First-principles data

hexagonal Al2Pt3Sc3 [P63/mcm]
functional: r2SCAN
magnitude of e²qQ/h at the Al site: 0.496 MHz
highest Al NQR frequency: 0.149 MHz

tetragonal CaN2Rh2Sr [P-4m2]
functional: r2SCAN
magnitude of e²qQ/h at the Ca site: 0.297 MHz
highest Ca NQR frequency: 0.064 MHz
Vzz at the Rh nucleus: -13.8 ×10²¹ V/m²
rhodium electric field gradient (EFG) asymmetry parameter: 0.00
Vzz at the N nucleus: -4.69 ×10²¹ V/m²
nitrogen electric field gradient (EFG) asymmetry parameter: 0.10

tetragonal CaGe2MnPt [I-4m2]
functional: r2SCAN
magnitude of e²qQ/h at the Mn site: 4.86 MHz
highest Mn NQR frequency: 1.29 MHz
Vzz at the Ge nucleus: -8.70 ×10²¹ V/m²
germanium electric field gradient (EFG) asymmetry parameter: 0.16
magnitude of e²qQ/h at the Ge site: 41.3 MHz
highest Ge NQR frequency: 6.86 MHz

monoclinic Cu2NY6 [P21/c]
functional: r2SCAN
magnitude of e²qQ/h at the N site: 0.183 MHz
highest N NQR frequency: 0.161 MHz